{"formula": "pyrochroite manganese hydroxide", "xc": "r2SCAN+U+rVV10", "E_exfol [meV/Å²]": 37.7}
{"formula": "ordered Hg0.75Cd0.25S", "sg": "Pmn2_1, no. 31", "case": "Cd-site vacancy (VCd)", "xc": "HSE06", "E(2+/4+) - E_VBM [eV]": 0.53, "E_CBM - E(2+/4+) [eV]": 0.36, "E(0/2+) - E_VBM [eV]": 0.56, "E_CBM - E(0/2+) [eV]": 0.33, "E(2−/0) - E_VBM [eV]": 0.79, "E_CBM - E(2−/0) [eV]": 0.10}
{"formula": "La4PtTeSe2", "sg": "P2/m, no. 10", "xc": "r2SCAN+rVV10", "imaginary part of the interband dielectric function at 3 eV": 5.3, "imaginary part of the interband dielectric function at 5 eV": 8.2}
{"formula": "AgCdInS3", "sg": "Cm, no. 8", "xc": "HSE06", "calculated band gap [eV]": 1.25}
{"formula": "La2Rh2Au", "sg": "Cmmm, no. 65", "xc": "r2SCAN", "superconducting pairing gap [meV]": 0.24, "spread in the pairing gap Δ [%]": 120, "λL [nm]": 66, "coherence length in the superconducting state [nm]": 260, "phonon-enhanced Sommerfeld coefficient [mJ/(K² mol of formula units)]": 10, "spin-summed Fermi-level DOS [per eV per atom]": 0.51}
{"formula": "Cu2WS4 on HfNBr", "xc": "HSE06 with r2SCAN's spin-orbit shift", "calculated band gap of HfNBr [eV]": 2.972, "calculated band gap of Cu2WS4 [eV]": 2.485}
{"formula": "Mo2CoIr5", "sg": "Amm2, no. 38", "xc": "r2SCAN", "occupation n_4d per Mo atom": 5.2, "EF-referenced center of mass of the occupied Mo 4d partial DOS [eV]": -3.70, "occupation n_3d per Co atom": 7.7, "EF-referenced center of mass of the occupied Co 3d partial DOS [eV]": -2.73, "occupation n_5d per Ir atom": 7.8, "EF-referenced center of mass of the occupied Ir 5d partial DOS [eV]": -4.03}
{"formula": "Ag8In(301)", "sg": "I4/mmm, no. 139", "case": "terminated by Ag8In over Ag8In", "xc": "r2SCAN", "displacement of surface silver atoms away from the middle of the slab [angstrom]": -0.05, "displacement of surface indium atoms away from the middle of the slab [angstrom]": 0.21}